Computed values

orthorhombic SnCa₂S₄ in Pnma, no. 62 was studied in r2SCAN, where its lattice thermal conductivity in its best direction at 300 K by the Boltzmann equation in r2SCAN equals 4.18 W/(m K). Within r2SCAN, tetragonal GaSbO₄ in I4₁md, no. 109 (temperature: 300) is found to have a lattice thermal conductivity in its best direction at 300 K by the Boltzmann equation in r2SCAN of 28.28 W/(m K), a mean lattice thermal conductivity with one isotope of each element at 300 K by the Boltzmann equation in r2SCAN of 25.33 W/(m K), a share of the heat-carrying phonons' scattering that is by four-phonon collisions at 300 K by the Boltzmann equation in r2SCAN of 3.0 %, a free path beyond which half of the heat is carried at 300 K by the Boltzmann equation in r2SCAN of 66.9 nm, a lattice thermal conductivity along a at 300 K by the Boltzmann equation in r2SCAN of 23.46 W/(m K) and a lattice thermal conductivity along b at 300 K by the Boltzmann equation in r2SCAN of 23.46 W/(m K). Within r2SCAN+rVV10, Sn3Te2Se in Pnma (temperature: 300) is found to have a lattice thermal conductivity in its best direction at 300 K by the Boltzmann equation in r2SCAN of 1.63 W/(m K), a mean lattice thermal conductivity with one isotope of each element at 300 K by the Boltzmann equation in r2SCAN of 1.00 W/(m K), a share of the heat-carrying phonons' scattering that is by four-phonon collisions at 300 K by the Boltzmann equation in r2SCAN of 15.9 %, a free path beyond which half of the heat is carried at 300 K by the Boltzmann equation in r2SCAN of 14.2 nm, a lattice thermal conductivity along a at 300 K by the Boltzmann equation in r2SCAN of 0.56 W/(m K) and a lattice thermal conductivity along b at 300 K by the Boltzmann equation in r2SCAN of 1.63 W/(m K). tetragonal Zn₂Na₂O₃ in P4₃2₁2, no. 96 was studied in r2SCAN, where its lattice thermal conductivity in its best direction at 300 K by the Boltzmann equation in r2SCAN equals 3.69 W/(m K).